{"formula": "B1 N1 Sc3", "sg": "No. 63", "xc": "r2SCAN", "remark": "the magnetic order is undecided", "total magnetic moment [μB per formula unit]": 0.37}
{"formula": "chalcopyrite MgSnAs2", "sg": "I-42d", "xc": "r2SCAN", "total magnetic moment [μB per formula unit]": 0.00}
{"formula": "AgC2N3", "sg": "P3121", "xc": "r2SCAN+rVV10", "total magnetic moment [μB per formula unit]": 0.00}
{"formula": "Al3 Cu1 P2 Se2", "sg": "No. 115", "xc": "r2SCAN", "total magnetic moment [μB per formula unit]": 0.00}